{"formula": "monoclinic Gd3VO5(OH)3", "sg": "P2_1/m", "xc": "r2SCAN+U", "magnetic moment [μB per formula unit]": 0.00}
{"formula": "L21 Mn2VAl", "xc": "r2SCAN+rVV10", "magnetic moment [μB/formula unit]": 4.2}